Simulation summary

orthorhombic BaLaCuTeSe₂ in Cmcm by r²SCAN+rVV10 => V_zz(Te) -13.9 ×10²¹ V/m², η of the EFG at Te 0.65, V_zz(Se) 11.2 ×10²¹ V/m², η of the EFG at Se 0.04
orthorhombic MgHfNiPd in Cmm2 by SevenNet-l3i5 (machine-learned potential) => E_form -0.54 eV atom⁻¹